DFT results

[DFT (r2SCAN)] AuNi2Fe (P4/nmm, no. 129) (remark: the magnetic order is undecided): magnetic moment = 4.21 μB per formula unit
[r2SCAN+U] CoBiO3 (Pbcm, no. 57): magnetic moment = 0.00 μB per formula unit
[r2SCAN+U] FeLa3O6 (Cmc21, no. 36): magnetic moment = 5.0 μB per formula unit
[vdW-DF-cx+SOC] Mn3Sb2 (R-3m, no. 166) (remark: other calculations of this phase find no net moment): magnetic moment = 5.95 μB per formula unit
[r2SCAN+U] hübnerite (WMnO4): magnetic moment = 0.00 μB per formula unit
[DFT (PBEsol)] In3Te2Se2 (C2/m, no. 12): magnetic moment = 0.00 μB per formula unit
[DFT (r2SCAN)] hexagonal Laves phase Fe2Hf: magnetic moment = 3.68 μB per formula unit
[DFT (r2SCAN)] Ni8Fe3Mn (Fmmm, no. 69) (remark: another spin order may be lower): magnetic moment = 18.37 μB per formula unit
[WC] AgNiI4 (C2): magnetic moment = 0.00 μB per formula unit
[r2SCAN+U] FeSr2GeO5 (Cc, no. 9): magnetic moment = 0.00 μB per formula unit
[DFT (PBEsol)] TlCaBa (I4mm, no. 107): magnetic moment = 0.00 μB per formula unit
[DFT (r2SCAN)] Ru3Ta (P63/mmc, no. 194): magnetic moment = 0.00 μB per formula unit
[DFT (PBEsol)] Co2Gd2B3C (P1, no. 1) (remark: another spin order may be lower): magnetic moment = 13.83 μB per formula unit
[r2SCAN+rVV10] Mg2Cs2Te3 (C2/m, no. 12): magnetic moment = 0.00 μB per formula unit
[MVS] Pd6FeMg (P4/mmm, no. 123): magnetic moment = 4.53 μB per formula unit
[PBE+U] Y2Ni2Ga2O9 (Pbam) (remark: another spin order may be lower): magnetic moment = 2.00 μB per formula unit
[rev-vdW-DF2] Cs2SrC2O6 (R-3m, no. 166): magnetic moment = 0.00 μB per formula unit
[DFT (PBEsol)] CoCu2 (P-3m1): magnetic moment = 1.49 μB per formula unit
[r2SCAN+U] Cr2MgO6 (C2/m, no. 12): magnetic moment = 0.00 μB per formula unit
[DFT (r2SCAN)] Ga2AuTi (P4/mmm, no. 123): magnetic moment = 0.00 μB per formula unit
[DFT (r2SCAN)] La10NiSi5 (Fmm2): magnetic moment = 0.00 μB per formula unit
[rev-vdW-DF2] HgO (P42/ncm, no. 138): magnetic moment = 0.00 μB per formula unit
[DFT (r2SCAN)] Co4Fe3Ge (P4/mmm, no. 123): magnetic moment = 15.76 μB per formula unit
[DFT (PBEsol)] VAg2LaO5 (I4/mcm, no. 140): magnetic moment = 0.00 μB per formula unit
[r2SCAN+rVV10] Mg4BN6C2F (P21/m, no. 11): magnetic moment = 0.00 μB per formula unit
[DFT (r2SCAN)] Cu41Ni10Zr12Sc2 (P-6, no. 174): magnetic moment = 0.00 μB per formula unit
[DFT (r2SCAN)] Mo2TaN (P4/nmm, no. 129): magnetic moment = 0.00 μB per formula unit
[DFT-LDA] SnCo4Mn2Sb (R-3m, no. 166) (remark: another spin order may be lower): magnetic moment = 10.83 μB per formula unit
[DFT (r2SCAN)] Pr3ZrSb5 (P63/mcm) (remark: 4f moments left out): magnetic moment = 0.00 μB per formula unit
[HISS] UAsTe (P4/nmm, no. 129): magnetic moment = 2.12 μB per formula unit
[DFT-LDA] BaFe2Si (P63/mmc) (remark: another spin order may be lower): magnetic moment = 1.27 μB per formula unit
[DFT (r2SCAN)] AlGaAsP (Cc, no. 9): magnetic moment = 0.00 μB per formula unit